cubic CoSi (100)/tetragonal Ag2BaGeS4 (001) stack by r²SCAN+rVV10 -> minimum interfacial distance 2.22 Å, interface dipole barrier 0.344 eV
S3 Ti1 [P2_1/m], As atom occupying a S lattice site (AsS), site 2e at 0.03 0.25 0.82 by r²SCAN+rVV10 with HSE06 band edges (remark: further charges may be stable) -> luminescence band width at room temperature for capture of a hole by the defect with charge -1 0.25 eV
B2 Bi4 O9 [P2_1/c] by r²SCAN+rVV10 -> elastic shear modulus 38 GPa, Young's modulus of elasticity 99 GPa
Cr1 Ga2 O8 Sb1 [Cmmm] by r²SCAN+U -> energy above hull (E_hull) 70 meV atom⁻¹, calculated density 6.00 g/cm^3, DFT+SOC formation energy -1.849 eV/atom
Ge1 Mn2 Se4 [I-42m] by HSE06 hybrid DFT -> total magnetic moment per atom 0.00 Bohr magnetons per atom
tavorite-type Fe(SO4)(OH) by r²SCAN+U -> first-neighbor distance r(H–O) 0.97 Å, first-neighbor distance r(S–O) 1.47 Å, first-neighbor distance r(Fe–O) 1.96 Å
P4/nmm NaMgAs(101) on I4/mmm Sm2O2Te(101) by r²SCAN+rVV10 -> ideal work of separation 1.00 J/m^2, minimum interfacial distance 1.91 Å, interface dipole barrier 0.510 eV
Gd3 O4 [Pnma] by r2SCAN meta-GGA -> calculated density 8.69 g/cm^3, energy above the lowest-energy combination of other phases 95 meV atom⁻¹, cohesive energy per atom 6.80 eV/atom
Al3 Ni2 Y1 [Cmcm] by r2SCAN meta-GGA -> maximum ρλ over the transport axes 22.7 ×10⁻¹⁶ Ω m²
rock-salt MgO (100)/hexagonal BN (0001) stack by r²SCAN+rVV10 -> ideal work of separation 0.394 J/m^2, minimum interfacial distance 3.00 Å, interface dipole barrier 0.132 eV
Ce2 N4 Np1 [Pbam] by HSE06 hybrid DFT -> calculated single-spin-channel band gap 2.64 eV
Y3PdPt2In3 [P-62m] by r2SCAN meta-GGA -> E_form -1.07 eV/atom
Ag2 Se4 Si1 Sr1 [I-42m] by revTPSS -> E_form -0.73 eV/atom
Al1 Ba1 Pt2 [Pmmn] by r2SCAN meta-GGA -> width of the hyperbolic region 0.24 eV, mean ε2 over 800–2500 nm (interband only, no Drude term) 16
Ca2 H6 Mg1 [P-3m1] by r2SCAN meta-GGA -> first-neighbor distance r(Mg–H) 1.91 Å, first-neighbor distance r(Ca–H) 2.36 Å
In1 Pd1 Pt1 Sc1 [F-43m] by r2SCAN meta-GGA -> minimum optical phonon frequency ω_min at the Γ point (imaginary modes negative) 80.97 cm⁻¹
Fe1 In3 [P4_2/mnm] by r2SCAN meta-GGA -> unit-cell edge length a 6.819 Å, cell length c 7.161 Å, calculated density 7.985 g/cm^3, mean nearest-neighbour (NN) spacing 2.605 Å
Ag2 Cl6 Hf1 [P-31m], atomically thin sheet, 1 layer by HSE06+BSE -> E_B of the lowest-lying direct exciton 1.896 eV, E_X (lowest bright state) 2.559 eV
a-Lu0.6Hf0.4O1.7/GaN by r²SCAN with hybrid band edges (remark: a learned potential made the glass) -> ΔE_v (barrier for holes from the semiconductor into the insulator) 1.199 eV
FeB-type TiSi, -0.8% biaxial strain in the (100) plane by DFT (PBEsol) -> minimum optical phonon frequency ω_min at the Γ point (imaginary modes negative) 173.1 cm⁻¹
P1 Pd1 Yb1 [I4_1md] by r2SCAN meta-GGA -> N(E_F) 1.14 per eV per atom
Au1 Cu1 Ni1 Zn1 [Pmmm] by r2SCAN meta-GGA -> λ 0.13, percentage of the electron-phonon coupling constant λ from the three lowest branches 35 %, superconducting transition temperature 0.00 K, T_c^aniso 0.00 K, electronic specific heat coefficient γ including electron-phonon enhancement 2.5 mJ/(K² mol of formula units), Fermi-level density of states g(E_F) summed over spin 0.24 per eV per atom
Al4 Ba1 Se7 [Pc] by vdW-DF3-opt2 -> E_form -1.12 eV/atom
Cl6 Sn1 Tl1 V1 [P312] by r²SCAN+U+rVV10 -> ⟨q_Bader⟩(Tl) 0.79 e, ⟨q_Bader⟩(Sn) 1.38 e, ⟨q_Bader⟩(V) 1.77 e, ⟨q_Bader⟩(Cl) -0.66 e
Hf2 Sn1 [I4/mmm] by PET-OMat-S (machine-learned potential) -> E_form -0.30 eV/atom
CuRh2Se4 [I41/amd], Ti substituting for Rh, 1 in 8 by PET-OMAD-S (machine-learned potential) -> energy of substitution -2.36 eV
Ca3 Rh4 Si4 [I-43m] by r2SCAN meta-GGA -> CIELAB lightness 71, a* -2, b* 0.00, CIELAB chroma C* 2
Cu2 Ge4 Sr3 [C2/m] by r2SCAN meta-GGA -> wavelength of the reflectance dip 410 nm, R at the reflectance dip 39 %
S4 Te1 Zr1 [Pmn2_1] by r²SCAN+rVV10 -> Zr-site V_zz 1.75 ×10²¹ V/m², electric field gradient asymmetry η at the zirconium nucleus 0.60, magnitude of C_Q(Zr) 7.44 MHz, position of the highest-frequency peak in the zirconium NQR spectrum 2.10 MHz, Te-site V_zz 5.31 ×10²¹ V/m², electric field gradient asymmetry η at the tellurium nucleus 0.59
As2 Ba1 O8 Pt1 [C2/m] by r2SCAN meta-GGA -> compression modulus 65 GPa
Ba2 Pt1 Te1 [Fm-3m] by r²SCAN+rVV10 -> total magnetic moment per atom 0.00 Bohr magnetons per atom
Cu2 S2 Sr1 [Pnma], (210) surface plane, Cu-terminated, with Cu and Sr beneath, from the bulk band edges by HSE06 hybrid DFT -> surface ionization potential 4.54 eV